First-principles data

Calculations on SiF4 (I-43m) with r2SCAN+rVV10 yield a mean Bader basin volume (Si) of 2.6 Å³ and a mean Bader basin volume (F) of 16.7 Å³.